Simulation summary

When Fm-3m ZrN(100) on P213 CoSi(100) is calculated with r²SCAN+rVV10, the work of separation is 3.13 J/m², the shortest distance across is 2.14 Å and the contact potential is -2.45 eV.

We ran r2SCAN on AgAs3Pt4Sr2 (P-4m2) and found that its states at the Fermi level is 0.41 per eV per atom.

When Mo3S4Te4W (P-6m2) is calculated with r²SCAN+rVV10, the interband onset is 1.04 eV, the sunlight absorbed by an opaque piece is 59 %, the daylight through a 10 nm film is 30 %, the width of hyperbolic range is 0.00 eV and the mean interband ε2 from 800 to 2500 nm is 2.4.

When Ag7NbS6 (Pc) is calculated with r2SCAN, the field gradient Vzz (Nb) is 1.93 ×10²¹ V/m², the field gradient's asymmetry (Nb) is 0.76, the quadrupole coupling size (Nb) is 14.9 MHz and the highest NQR line (Nb) is 2.37 MHz.

We ran LDA on AsCs3 (P63cm) (remark: doubtful: it includes the strain energy of another functional's geometry) and found that its formation energy is -0.4 eV/atom.

When O vacancy in double perovskite Ba2ScTaO6 (Fm-3m) is calculated with r²SCAN with HSE06 band edges (remark: further charges may be stable), the zero phonon line (hole capture at charge +1) is 3.24 eV, the mean phonon energy (hole capture at charge +1) is 57 meV and the emission peak if radiative (hole capture at charge +1) is 2.37 eV.

When CuF7GaNa2 (C2/c) is calculated with r²SCAN+U, the largest spin moment within a sphere is 0.82 μB, the mean spin splitting in the top 1 eV of filled states is 0.013 eV, the mean spin splitting in the bottom 1 eV of empty states is 0.015 eV and the best other order less best altermagnet is 0.0 meV per magnetic atom.

When SrCa2Ga2As4 (C2/m) is calculated with HSE06, the theoretical smallest direct gap is 0.822 eV.

We ran r2SCAN on monoclinic Ga2O3 (+3% biaxial strain in the (010) plane, other dimensions held) and found that its lowest optical phonon at the zone centre (negative if imaginary) is 107.2 cm⁻¹, its mean electronic relative permittivity is 3.891 and its long-wavelength refractive index (mean over directions) is 1.973. Experiment gives unstrained Ga2O3 (C2/m) an electronic permittivity of 3.72 (square of refractive index) and a refractive index of 1.93.

When Mg3PtSr (P21/m) is calculated with r2SCAN, the electrons per atom (filled shells, Pt 5d) is 9.5 and the band centre from the Fermi level (filled shells, Pt 5d) is -3.13 eV.

When CaGeZn11 (C2/m) is calculated with r2SCAN, the mean Bader basin volume (Ca) is 14.0 Å³, the mean Bader basin volume (Zn) is 15.6 Å³ and the mean Bader basin volume (Ge) is 20.2 Å³.

When Ca4Ge4O20Ti3Zr (P-1) is calculated with r2SCAN, the mean Bader basin volume (Ca) is 12.1 Å³, the mean Bader basin volume (Zr) is 9.8 Å³, the mean Bader basin volume (Ti) is 6.8 Å³, the mean Bader basin volume (Ge) is 7.8 Å³ and the mean Bader basin volume (O) is 14.3 Å³.

We ran r2SCAN on Sr2Pd4Ga3Bi (P-4m2) and found that its bulk modulus is 83 GPa.

We ran HSE06 on Ba2N2Zn (I4/mmm) and found that its theoretical band gap is 1.3 eV.

We ran r2SCAN on BaO6Ti2Tl (Cm) and found that its volume is 16 Å³/atom.

When KNdO8S2 (P21/c) is calculated with r2SCAN (remark: 4f levels left out), the energy above hull is 0.0 meV/atom and the density is 3.79 g/cm³. In the lab, KNdO8S2 (triclinic, P-1) shows a density of 3.7 g/cm³ (pycnometry).

When YPd2Si2 (I4/mmm) is calculated with r2SCAN, the permittivity at 633 nm (ε1) is -5.7 and the permittivity at 633 nm (ε2) is 12.

When the point defect Si_N in CaCuN (P42/mmc) is calculated with r²SCAN with HSE06 band edges (remark: further charges may be stable), the unpaired electrons (charge 0) is 1 and the unpaired electrons (charge -1) is 0.00.

We ran r²SCAN + SOC on famatinite Cu3S4Sb (I-42m) (remark: The undoped crystal's own electrons and holes change the coefficient by 10 μV/K or more up to 10²¹ per cm³ at 300 K, up to 10²¹ at 600 K and up to 10²¹ at 900 K, and the second set's often at heavier doping and lower temperature too. Those values hang on the overlap, and on giving electrons and holes the same relaxation time. r2SCAN can close a real gap. HSE06 gives these bands a gap of 0.43 eV) and found that its undoped conductivity over relaxation time (300 K) is 19 ×10¹⁸ per Ω m s, its undoped conductivity over relaxation time (600 K) is 24 ×10¹⁸ per Ω m s and its undoped conductivity over relaxation time (900 K) is 30 ×10¹⁸ per Ω m s.

We ran r²SCAN+rVV10 on Cl3In (C2/m) and found that its electron effective mass is 0.56 m_e.

When Mg3AgAu5 (P63/mcm) is calculated with r2SCAN, the mean Bader basin volume (Mg) is 5.6 Å³, the mean Bader basin volume (Ag) is 18.3 Å³ and the mean Bader basin volume (Au) is 24.5 Å³.

We ran r²SCAN+rVV10 with HSE06 band edges on the point defect Cu_i in α-GeTe (R3m) (in the growth that favours it most) and found that its formation energy with Fermi level at valence band top (charge +1) is 1.06 eV, its formation energy with Fermi level at valence band top (charge 0) is 1.78 eV and its formation energy with Fermi level at valence band top (charge -1) is 2.74 eV.

When LiPtZn2 (Fm-3m) is calculated with r²SCAN+rVV10, the bulk modulus is 124 GPa.

When Y2Pt4GaAl3 (P-4m2) is calculated with r2SCAN, the nearest neighbours (Pt–Al) is 2.42 Å, the nearest neighbours (Pt–Ga) is 2.54 Å and the nearest neighbours (Y–Pt) is 3.13 Å.

When MnRuRhSn (F-43m) is calculated with r2SCAN, the permittivity at 633 nm (ε1) is 7.7 and the permittivity at 633 nm (ε2) is 18.

When BaO6UZr (P-31c) is calculated with r2SCAN, the hole mass (in the ab plane) is 2.5 m_e and the hole mass (along c) is 3.9 m_e.

When double perovskite Sr2AlTaO6 (Fm-3m) is calculated with r2SCAN, the highest NQR line (O) is 0.392 MHz.

When BaCuSn2 (Cmcm) is calculated with r2SCAN, the mean Bader basin volume (Ba) is 29.1 Å³, the mean Bader basin volume (Cu) is 17.9 Å³ and the mean Bader basin volume (Sn) is 30.9 Å³.

When MnSnRuO6 (P42nm) is calculated with PBEsol+U, the largest shear thickness coupling k2 is 0.2 %, the largest clamped film e31f is 0.16 C/m² and the largest harvesting figure is 0.15 GPa.

When Pd7Co (Fm-3m) is calculated with PBEsol, the lowest optical phonon at the zone centre (negative if imaginary) is 79.12 cm⁻¹.

When La2C2Te (C2/c) is calculated with HSE06, the formation energy is -0.9 eV/atom.

When BFe2O12P3 (P63/m) (at 300 K) is calculated with r²SCAN+U, the lattice thermal conductivity (a) is 5.9 W/(m K), the lattice thermal conductivity (b) is 5.9 W/(m K) and the lattice thermal conductivity (c) is 5.8 W/(m K).